DFT results

With DFT-PBEsol, we obtain for orthorhombic ZrTiSiGe [Pmmm, No. 47] (1 + 1 superlattice) a mean interatomic distance between silicon and its 12 nearest neighbouring atoms of 2.873 Å.